r2SCAN+DMFT at 600 K gives NaLaV₂O₅F (Pmma, #51) (double counting: following, bands: r2scan, kelvin: 600) a magnetic-ion share of the DMFT DOS at the gap edge where that share is smaller (0 if gapless or if a wide band sets the gap) of 0.00 %.
r2SCAN+DMFT at 600 K predicts that Ni2TiO4 (Fd-3m) has a magnetic-ion share of the DMFT DOS at the gap edge where that share is smaller (0 if gapless or if a wide band sets the gap) of 3 %.